First-principles data

AuAsO4 (I-4) by DFT (r2SCAN) -> highest linear electro-optical (Pockels) coefficient 5.78 pm/V, maximum n³r 52.8 pm/V, highest n³r normalized by the relative permittivity in the field direction 9.17 pm/V
monoclinic RbSbB2O6 (Cc) by DFT (r2SCAN) -> highest linear electro-optical (Pockels) coefficient 0.80 pm/V, maximum n³r 3.72 pm/V, highest n³r normalized by the relative permittivity in the field direction 0.55 pm/V
tetragonal TiSnO4 (I-4m2) by DFT (r2SCAN) -> highest linear electro-optical (Pockels) coefficient 46.7 pm/V, maximum n³r 489 pm/V, highest n³r normalized by the relative permittivity in the field direction 9.73 pm/V
Sr2MgWN4 (Pmmn) by DFT (r2SCAN) -> highest linear electro-optical (Pockels) coefficient 0.00 pm/V, maximum n³r 0.00 pm/V, highest n³r normalized by the relative permittivity in the field direction 0.00 pm/V
Al2GeO4 (Ama2) by DFT (r2SCAN) -> highest linear electro-optical (Pockels) coefficient 2.99 pm/V, maximum n³r 17.2 pm/V, highest n³r normalized by the relative permittivity in the field direction 1.99 pm/V
tetragonal ordered Ba0.5Sr0.5AgSF (P4mm) by DFT (r2SCAN) -> highest linear electro-optical (Pockels) coefficient 1.09 pm/V, maximum n³r 10.7 pm/V, highest n³r normalized by the relative permittivity in the field direction 0.90 pm/V
orthorhombic BaCaMgSbAs (Cmc2_1) by r2SCAN and r2SCAN+rVV10 -> highest linear electro-optical (Pockels) coefficient 2.24 pm/V, maximum n³r 53.2 pm/V, highest n³r normalized by the relative permittivity in the field direction 3.34 pm/V
tetragonal MgGa2Te4 (I-42m) by r2SCAN and r2SCAN+rVV10 -> highest linear electro-optical (Pockels) coefficient 4.08 pm/V, maximum n³r 93.9 pm/V, highest n³r normalized by the relative permittivity in the field direction 9.17 pm/V